Formula & Space group & experiment & Functional & Result \\
\hline
Bi & Pnma & Bi (R-3m): cohesive energy = 209.2 kJ/mol (enthalpy of atomisation at 298 K), Sommerfeld coefficient = 0.008 mJ/(mol K²); Bi (trigonal, R-3m): density = 9.79 g/cm³ (single crystal, 295 K) & r2SCAN+rVV10 & energy above hull 50 meV/atom; cohesive energy 2.50 eV/atom; states at Fermi level 0.27 per eV per atom; unenhanced Sommerfeld coefficient 0.64 mJ/(mol K²); density 10.01 g/cm³; formation energy with spin-orbit coupling 0.058 eV/atom \\
MoSi4C5 & No. 160 & - & PBEsol+DMFT & electronic heat capacity coefficient γ 3.10 mJ/(mol K²) \\